DFT results

alpha-quartz SiO2, Zr_Si-K_i associate | r2SCAN (remark: the host may rearrange around Zr_Si–K_i(-1); Zr_Si–K_i(-1) may not be converged) | metastable acceptor ionization energy (0/−): 5.56 eV
wurtzite AlN, O_N-S_N associate | HSE06 | metastable (2+/+) defect level above the top of the valence band: 4.30 eV | metastable (2+/+) defect level below the bottom of the conduction band: 1.29 eV | metastable (+/0) defect level above the top of the valence band: 4.29 eV | metastable donor ionization energy (+/0): 1.31 eV
monoclinic ZrO2 [P21/c, monoclinic], Al_Zr-N_O associate | HSE06 (remark: the host may rearrange around Al_Zr–N_O(0)) | metastable (+/0) defect level above the top of the valence band: 2.16 eV | metastable donor ionization energy (+/0): 3.05 eV | metastable acceptor ionization energy (0/−): 2.81 eV | metastable (0/−) defect level below the bottom of the conduction band: 2.40 eV
zinc-blende ZnSe [F-43m, cubic], Cl_Se-Vac_Se associate | HSE06 (remark: the host may rearrange around Cl_Se–v_Se(0); the host may rearrange around Cl_Se–v_Se(-1)) | metastable acceptor ionization energy (0/−): 1.99 eV | metastable (0/−) defect level below the bottom of the conduction band: 0.42 eV
monoclinic HfO2 [P21/c], La on Hf's site next to Sc on Hf's site | r2SCAN (remark: the host may rearrange around La_Hf–Sc_Hf(0)) | metastable acceptor ionization energy (0/−): 0.44 eV
rutile (TiO2), Vac_Ti-H_i associate | HSE06 (remark: sensitive to the host's soft mode; the host may rearrange around v_Ti–H_i(+1); the host may rearrange around v_Ti–H_i(0)) | metastable (+/0) defect level above the top of the valence band: 1.27 eV | metastable donor ionization energy (+/0): 2.11 eV
wurtzite GaN [P63mc], As on N's site next to interstitial F | r2SCAN (remark: As_N–F_i can rearrange into a lower defect; the host may rearrange around As_N–F_i(+3)) | metastable (3+/2+) defect level above the top of the valence band: 0.40 eV
cubic Sc2O3 [Ia-3, cubic], Si_Sc-Vac_Sc associate | HSE06 (remark: the host may rearrange around Si_Sc–v_Sc(+1)) | metastable (+/0) defect level above the top of the valence band: 1.88 eV | metastable donor ionization energy (+/0): 3.81 eV
sphalerite ZnTe, Cl_Te defect | r2SCAN (remark: the host may rearrange around Cl_Te(-1)) | metastable acceptor ionization energy (0/−): 0.93 eV
zinc-blende SiC, N_C-P_Si associate | r2SCAN | metastable (2+/+) defect level above the top of the valence band: 1.56 eV | metastable (+/0) defect level above the top of the valence band: 1.50 eV
β-Si3N4, Hf_Si-Si_N associate | r2SCAN (remark: Hf_Si–Si_N(+3) may not be converged) | metastable (3+/2+) defect level above the top of the valence band: 1.18 eV